DFT results

| Crystal | Symmetry | Functional | Remark | Result |
|---|---|---|---|---|
| cubic Re-Ni compound ReNi7 | Fm-3m, No. 225 | MS-PBEl | doubtful | cell volume 351.1 Å³; number of formula units Z 4 |
| C15 LaPt2 | - | PBEsol | - | cell volume (Z = 8) 466.2 Å³; volume per atom 19.43 Å³ |
| hexagonal strontium aluminum germanide SrAl3Ge2 | P-6m2, No. 187 | r2SCAN | - | cell volume 139.1 Å³; number of atoms in the cell 6 |
| trigonal Er2GeI2 | P-3m1, No. 164 | r²SCAN+rVV10 | - | cell volume 157.8 Å³; number of formula units Z 1 |
| monoclinic Ta-Pd-Ni compound TaPd6Ni2 | C2/m, No. 12 | PBEsol | - | cell volume (18 atoms) 249.9 Å³ |
| rhombohedral YZnPO | R-3m, No. 166 | PET-MAD-S 1.6+D3(BJ) (machine-learned potential) | - | cell volume (hexagonal axes) 387.4 Å³; number of atoms in the cell 24; volume per atom 16.14 Å³ |
| platinum (Pt) | - | PBEsol | - | cell volume (4 atoms) 60.21 Å³ |
| hexagonal hafnium chromium boride Hf2CrB6 | P6/mmm, No. 191 | r2SCAN | - | cell volume 83.97 Å³; number of formula units Z 1; volume per atom 9.330 Å³ |
| orthorhombic yttrium aluminum nitride Y2AlN3 | Immm, No. 71 | SevenNet-l3i5+D3(BJ) (machine-learned potential) | - | cell volume (12 atoms) 151.1 Å³ |
| rock-salt praseodymium arsenide | - | vdW-DF-cx | - | cell volume 217.8 Å³; number of formula units Z 4; volume per atom 27.23 Å³ |
| monoclinic Sn3Pb3STe5 | Cm, No. 8 | PET-OMat-S (machine-learned potential) | - | cell volume 801.8 Å³; number of formula units Z 2 |
| tetragonal barium titanate (BaTiO3) | I4/m, No. 87 | PET-OMat-S (machine-learned potential) | - | cell volume 635.5 Å³; number of formula units Z 8 |
| rhombohedral GaAlGe2Te2 | R3m, No. 160 | r2SCAN | - | cell volume (hexagonal axes) 519.8 Å³; number of formula units Z 3 |
| trigonal indium gallium aluminum phosphide InGaAlP3 | P3m1, No. 156 | rSCAN | - | cell volume 132.3 Å³; number of atoms in the cell 6 |
| monoclinic strontium thorium lithium telluride Sr2ThLi2Te5 | C2/m, No. 12 | r2SCAN | - | cell volume (20 atoms) 655.7 Å³; volume per atom 32.79 Å³ |
| hexagonal gadolinium iron boride GdFe3B2 | P6/mmm, No. 191 | r2SCAN | - | cell volume (Z = 1) 69.66 Å³ |
| iridium (Ir) | - | LDA | - | cell volume 55.91 Å³; number of atoms in the cell 4 |
| Ga3AlN4 | P3m1 | PET-MAD-S 1.6 (machine-learned potential) | - | cell volume 89.10 Å³; number of atoms in the cell 8 |
| cubic Hf-Mn-Co compound Hf2Mn3Co | P4_332, No. 212 | r2SCAN | - | cell volume (24 atoms) 371.0 Å³ |
| triclinic copper manganese aluminum oxide CuMn2AlO6 | P1, No. 1 | r²SCAN+U | - | cell volume (Z = 1) 95.50 Å³ |
| trigonal beryllium chloride (BeCl2) | P-3m1, No. 164 | r²SCAN+D3(BJ) | - | cell volume 51.67 Å³; number of formula units Z 1 |
| Pb6TeSe3Br4 | P1 | PET-MAD-S 1.6 (machine-learned potential) | - | cell volume (Z = 1) 509.4 Å³ |
| rhombohedral lithium strontium zinc phosphide Li3Sr3Zn2P2 | R3m, No. 160 | r2SCAN | - | cell volume (hexagonal axes) 693.6 Å³; number of atoms in the cell 30 |
| DySF | P4/nmm | r²SCAN+rVV10 | - | cell volume (6 atoms) 95.16 Å³ |
| cubic tantalum nickel platinum silicide Ta4NiPt3Si4 | P-43m, No. 215 | PET-OMat-S (machine-learned potential) | - | cell volume 206.4 Å³; number of formula units Z 1 |
| CsTlTiF6 | P3m1 | SevenNet-0 (machine-learned potential) | - | cell volume 167.9 Å³; number of formula units Z 1 |
| tetragonal Y-Rh-Zn compound YRh2Zn4 | P4_2/mnm, No. 136 | r2SCAN | - | cell volume 226.8 Å³; number of atoms in the cell 14 |
| rhombohedral potassium sodium lead bromide KNaPb2Br6 | R3, No. 146 | r²SCAN+rVV10 | - | cell volume (hexagonal axes, 30 atoms) 1052 Å³ |
| rhombohedral nickel selenide (NiSe) | R3m, No. 160 | LDA | - | cell volume (hexagonal axes) 268.6 Å³; number of atoms in the cell 18 |
| orthorhombic Zr-Ta-In compound Zr3Ta3In4 | Amm2, No. 38 | PET-OMat-S (machine-learned potential) | - | cell volume 426.9 Å³; number of atoms in the cell 20 |
| Ba2VRuO6 | P4/mmm | PET-OMat-S (machine-learned potential) | - | cell volume 130.4 Å³; number of atoms in the cell 10 |
| tetragonal strontium gallium nitride SrGaN | P4/nmm, No. 129 | r2SCAN | - | cell volume (6 atoms) 112.2 Å³ |